| Compound | Symmetry | Method | Remark | Result |
|---|---|---|---|---|
| LiMgFeF₆ | P4₂nm | r2SCAN+U | - | total spin moment 0.00 μB/formula unit |
| CsCuSiS₄ | I4/mcm | r2SCAN | - | magnetic moment 0.00 μB per formula unit |
| Sr₂ThAs₂Se | P3̄m1 | r2SCAN | - | magnetic moment 0.00 μB per formula unit |
| W3TcSi8 | Cmcm | r2SCAN | - | M_tot 0.00 μB per formula unit |
| Sr₃CuIrO₆ | C2/c | r2SCAN | - | M_tot 0.00 μB per formula unit |
| TiS₂ | P3̄m1 | PBE | - | net moment 0.00 μB/formula unit |
| maricite-type AgMgVO₄ | - | r2SCAN | - | net magnetic moment 0.00 μB/formula unit |
| MgZn2-type CaCd₂ | - | r2SCAN | - | magnetic moment per formula unit 0.00 μB |
| SbP₂O₇ | P2₁/c | r2SCAN | - | total spin moment 0.00 μB/formula unit |
| Gd₄BC₂Br₃ | P2₁/m | r2SCAN | - | net magnetic moment 28.59 μB/formula unit |
| Ba12SrO6(O2)7 | I4/mmm | r2SCAN | - | net magnetic moment 0.00 μB/formula unit |
| MgFe₂PtO₆ | R3 | r2SCAN+U | - | magnetic moment 0.00 μB per formula unit |
| Ir2FeAl | Fm-3m | r2SCAN | - | total magnetic moment 4.57 μB/formula unit |
| Y₂Mn₂FeCoGe₄ | C222 | LAK | another spin order may be lower | magnetic moment per formula unit 11.33 μB |
| RbCu₂I₃ | Cmcm | rev-vdW-DF2 | - | magnetic moment 0.00 μB per formula unit |
| RbCuInF6 | P312 | HSE06 | another spin order may be lower | net moment per formula unit 1.00 μB |
| Co₃B₂ | Cmmm | r2SCAN | - | total spin moment 3.68 μB/formula unit |
| FeZn2As2O8 | P21/c | PBE+U | - | total spin moment 0.00 μB/formula unit |
| Cs₂HfTe₆ | R32 | r2SCAN+rVV10 | - | magnetic moment per formula unit 0.00 μB |
| Cr3Ru | P4/mmm | r2SCAN+rVV10 | doubtful | total spin moment 1.94 μB per formula unit |
| BiInSe | Pnma | r2SCAN+rVV10 | - | net magnetic moment 0.00 μB per formula unit |
| In₃O₅ | P1 | r2SCAN | the magnetic order is undecided | total magnetic moment per formula unit 0.20 μB |
| Ti6Ni16Si7 | Fm-3m | PBE | - | magnetic moment 0.00 μB/formula unit |
| PaWO₄ | I4̄m2 | r2SCAN+U | - | magnetic moment per formula unit 0.00 μB |